First-principles data

r²SCAN+rVV10 run on monoclinic B2F2O3Pb (P21) finished: G = 65 GPa, E-modulus = 160 GPa